Calculated properties

Mg3CdHg2Se2Te4 (P1) was studied in PBEsol (remark: doubtful: it relaxed to a cell whose proportions differ from the given one's by over 8%), where its cell volume equals 377.4 Å³ and its number of atoms in the cell equals 12. Within r2SCAN, HfO2 (P3_221) is found to have a cell volume (9 atoms) of 218.8 Å³. NaInCl3 (R3) was studied in r2SCAN, where its cell volume (hexagonal axes) equals 821.7 Å³ and its number of atoms in the cell equals 30. SrMn2Ge (P6_3/mmc) was studied in r2SCAN, where its cell volume (Z = 2) equals 185.1 Å³. Within PBEsol, Y2PtAu (P4/mmm) (remark: doubtful: two programs disagree under PBEsol) is found to have a cell volume of 85.83 Å³ and a number of formula units Z of 1. GeHf5N8 (R-3m) was studied in r2SCAN, where its cell volume (hexagonal axes, 42 atoms) equals 531.7 Å³. Within BLYP, Mg4CdZnS6 (P2/m) is found to have a cell volume of 228.1 Å³ and a number of formula units Z of 1. BaZrP2 (C2/m) was studied in r2SCAN, where its cell volume equals 200.0 Å³ and its number of formula units Z equals 2. PtHg2 (P4/mmm) was studied in r2SCAN, where its cell volume equals 67.70 Å³, its number of atoms in the cell equals 3 and its volume per atom equals 22.57 Å³. PdCl3 (C2/c) was studied in r2SCAN+rVV10, where its cell volume (Z = 8) equals 705.6 Å³. BaGa2Au3 (P-3m1) was studied in r2SCAN, where its cell volume equals 134.6 Å³ and its number of atoms in the cell equals 6. SSe2 (P41212) was studied in PET-OMat-S (machine-learned potential), where its cell volume (12 atoms) equals 339.8 Å³. Within HSE06+D3, Pd3V2S8 (P-3m1) is found to have a cell volume (13 atoms) of 304.1 Å³. W2SSe3 (P3m1) was studied in PBE+D3(BJ), where its cell volume equals 115.3 Å³ and its number of formula units Z equals 1. Within mBEEF, MgSe (P4_2/mnm) is found to have a cell volume of 218.2 Å³ and a number of atoms in the cell of 8. Ca2RuNiGe2 (P-4m2) was studied in r2SCAN, where its cell volume (Z = 1) equals 117.4 Å³ and its volume per atom equals 19.57 Å³. Within PBE, FeCoB2 (Amm2) is found to have a cell volume (Z = 2) of 63.39 Å³ and a volume per atom of 7.924 Å³. zincblende GaSb (F-43m) was studied in LDA, where its cell volume equals 222.2 Å³ and its number of atoms in the cell equals 8. Within r2SCAN, CeCo2P2 (I4/mmm) (remark: doubtful) is found to have a cell volume of 144.4 Å³ and a number of formula units Z of 2. Within PBE, Sr2PbNbO6 (P4/mmm) is found to have a cell volume of 151.8 Å³ and a number of atoms in the cell of 10. Ti2Mo2GeSi (P4mm) was studied in MACE-MPA-0 (machine-learned potential), where its cell volume equals 94.38 Å³, its number of formula units Z equals 1 and its volume per atom equals 15.73 Å³. Within PBEsol, In5AlN4Sb2 (P3m1) is found to have a cell volume of 229.3 Å³ and a number of formula units Z of 1. AgVO3 (C2/c) was studied in r2SCAN, where its cell volume equals 603.6 Å³ and its number of formula units Z equals 8. Rb3TcO4 (I-42m) was studied in MACE-MPA-0 (machine-learned potential), where its cell volume equals 356.3 Å³, its number of atoms in the cell equals 16 and its volume per atom equals 22.27 Å³.